{"compound": "GaInScY", "space_group": "No. 216", "method": "r²SCAN+D3(BJ)", "unit cell volume [Å³]": 356.1, "number of atoms in the cell": 16}
{"compound": "Ni2(BO3)F", "space_group": "Pna21", "method": "r²SCAN+U", "unit cell volume [Å³]": 265.2, "number of atoms in the cell": 28}
{"compound": "PtNiCo₆Si₈", "space_group": "No. 146", "method": "MACE-MPA-0 (machine-learned potential)", "unit cell volume (hexagonal axes, Z = 3) [Å³]": 540.6, "volume per atom [Å³]": 11.26}
{"compound": "MoTa₂N₃", "space_group": "No. 187", "method": "DFT-PBEsol", "unit cell volume [Å³]": 62.42, "number of formula units Z": 1}
{"compound": "half-Heusler IrTaGe", "method": "PET-OMat-S (machine-learned potential)", "unit cell volume (12 atoms) [Å³]": 218.6}
{"compound": "Al₃In₂P₃As₂", "space_group": "No. 44", "method": "DFT-HSE06", "unit cell volume [Å³]": 468.1, "number of formula units Z": 2, "volume per atom [Å³]": 23.40}
{"compound": "urea (CH₄N₂O)", "method": "HSE06+D3", "unit cell volume (16 atoms) [Å³]": 141.8}
{"compound": "Cu₂NiNb", "space_group": "No. 59", "method": "optB86b-vdW", "unit cell volume (Z = 2) [Å³]": 103.7}
{"compound": "InAlTe2", "space_group": "Cm", "method": "DFT-r2SCAN", "unit cell volume [Å³]": 524.4, "number of formula units Z": 4}
{"compound": "GaInScN₃", "space_group": "No. 156", "method": "DFT (LDA)", "unit cell volume [Å³]": 64.44, "number of atoms in the cell": 6, "volume per atom [Å³]": 10.74}
{"compound": "Ga₃AsSb₂", "space_group": "No. 119", "method": "optB88-vdW", "unit cell volume (Z = 2) [Å³]": 340.5, "volume per atom [Å³]": 28.38}
{"compound": "Al₂Ga₂P₃As", "space_group": "No. 38", "method": "DFT-PBE", "unit cell volume [Å³]": 344.5, "number of formula units Z": 2}